{"compound": "Ni7Si3", "space_group": "C2/m", "method": "r2SCAN", "width of the energy range where the principal components of Re ε differ in sign [eV]": 0.00, "interband ε_2 averaged over 800–2500 nm": 40}
{"compound": "orthorhombic Ba3OP2", "space_group": "Pbam", "method": "r2SCAN+rVV10", "electric field gradient V_zz at O [×10²¹ V/m²]": -4.36, "η of the EFG at O": 0.03, "unsigned quadrupole coupling constant (QCC) of O [MHz]": 2.70, "highest NQR transition frequency for O [MHz]": 0.810}
{"compound": "tetragonal GeMg2P4Sn", "space_group": "I-4", "method": "r2SCAN", "remark": "doubtful", "electron band mass [m_e]": 0.45}
{"compound": "orthorhombic CuMnO4V", "space_group": "Cmcm", "method": "r2SCAN+U", "largest atomic magnetic moment [μ_B]": 4.20, "μ_0M [T]": 0.00, "energetic preference for ferromagnetism over the lowest-lying alternative ordering [meV per magnetic atom]": -7}
{"compound": "Ni3B(010) with a Ni3Se2(10-11) overlayer", "method": "r2SCAN+rVV10", "ideal work of separation (W_sep) [J m-2]": 2.78, "shortest interatomic distance across the interface [Å]": 2.15, "contact potential difference [eV]": -0.289}
{"compound": "Rb2Pt(CN)4", "space_group": "Imma", "system": "electrons", "method": "HSE06 with spin–orbit coupling", "thermoelectric power (TEP) at room temperature with doping of 1e+18 per cubic centimetre [μV/K]": -479, "thermoelectric power (TEP) at room temperature with doping of 1e+19 per cubic centimetre [μV/K]": -285, "thermoelectric power (TEP) at room temperature with doping of 1e+20 per cubic centimetre [μV/K]": -126, "thermoelectric power (TEP) at room temperature with doping of 1e+21 per cubic centimetre [μV/K]": -30}
{"compound": "Pd3BiSe", "space_group": "Imma", "method": "r2SCAN", "width of the energy range where the principal components of Re ε differ in sign [eV]": 0.00, "interband ε_2 averaged over 800–2500 nm": 40}
{"compound": "monoclinic C5H7N9", "space_group": "Pc", "method": "r2SCAN+rVV10", "energy above the convex hull [meV atom⁻¹]": 252, "cohesive energy [eV atom⁻¹]": 4.61, "mass density [g/cm^3]": 1.54}
{"compound": "tetragonal IrY4Zn3", "space_group": "P4/mmm", "method": "r2SCAN", "CIELAB lightness": 73, "CIE 1976 a* coordinate": 6, "color parameter b*": 0.00, "colour coordinate C* (CIELAB)": 6}
{"compound": "monoclinic lithium azide (LiN3)", "space_group": "C2/m", "system": "V_N center, Wyckoff 2d, x = 0, y = 0.5, z = 0.5, chemical potentials from the competing phases the host would decompose into", "method": "r2SCAN with HSE06 band edges", "E_f(q = +1, E_F = E_VBM) [eV]": -2.80, "E_f(q = 0, E_F = E_VBM) [eV]": 0.60, "E_f(q = -1, E_F = E_VBM) [eV]": 4.91}
{"compound": "rhombohedral Cl6CsLaNa2", "space_group": "R3", "method": "r2SCAN+rVV10 shifted to the HSE06 gap", "n(E ⊥ c) at 589 nm": 1.65, "index of refraction along c at a wavelength of 589 nm": 1.64}
{"compound": "triclinic B6O16Pb3Si2", "space_group": "P-1", "method": "r2SCAN shifted to the HSE06 gap with spin–orbit coupling", "static refractive index n(0)": 1.89, "ion-clamped dielectric constant": 3.57, "refractive index at 589 nm": 1.93, "long-wavelength birefringence": 0.033, "optical anisotropy Δn (589 nm)": 0.035, "Abbe number": 35}
{"compound": "LaGeS3", "space_group": "P21/c", "method": "r2SCAN", "constant-volume specific heat capacity at 298 K [J/(g K)]": 0.369}
{"compound": "monoclinic Mn2O12RuSr6", "space_group": "C2/m", "method": "r2SCAN+U", "logarithmic derivative of the magnetic moment with respect to volume": 0.42, "modulus of hydrostatic compression [GPa]": 130}
{"compound": "orthorhombic lead bismuth oxyiodide (PbBiO2I)", "space_group": "Cmcm", "method": "r2SCAN shifted to the HSE06 gap", "n_a(589 nm)": 2.63, "n_b(589 nm)": 2.50, "index of refraction along c at a wavelength of 589 nm": 2.64}
{"compound": "3C-SiC(001) covered by NbCrN", "method": "r2SCAN", "areal energy density of the interface [J m-2]": 0.54}
{"compound": "EuAl4S7", "space_group": "Pmn21", "method": "r2SCAN", "net magnetic moment μ [Bohr magnetons per atom]": 0.6}
{"compound": "rhombohedral Br6Cu2Te", "space_group": "R-3", "method": "r2SCAN+rVV10", "electron band mass [m_e]": 0.87}
{"compound": "orthorhombic AlGa6Sc5", "space_group": "Immm", "method": "r2SCAN", "net magnetic moment μ [Bohr magnetons per atom]": 0.0}
{"compound": "monoclinic Al23Ce4Ni6", "space_group": "C2/m", "method": "r2SCAN", "largest spin magnetic moment in an atom-centered sphere [μ_B]": 0.78}
{"compound": "BeO(10-10) with a Pd13Te3(111) overlayer", "method": "r2SCAN+rVV10", "shortest interatomic distance across the interface [Å]": 2.25, "interfacial dipole shift [eV]": 0.29}
{"compound": "trigonal Pt2Se3Te3Zr", "space_group": "P3m1", "method": "rev-vdW-DF2", "formation enthalpy [eV atom⁻¹]": -0.6}
{"compound": "rhombohedral Cs2F12Hg3Li", "space_group": "R-3", "method": "r2SCAN shifted to the HSE06 gap", "computed E_onset − E_g [eV]": 0.03, "direct absorption edge (α = 10 μm⁻¹) [eV]": 2.37, "α at 589 nm (direct transitions only) [per μm]": 0.00, "ideal solar cell efficiency for a 0.5 μm thick absorber with direct absorption only [%]": 4.5}
{"compound": "orthorhombic Ru3W5", "space_group": "Cmmm", "method": "optB88-vdW", "density of states N(E) averaged over approximately E_F ± 0.2 eV [states/eV per atom]": 0.589}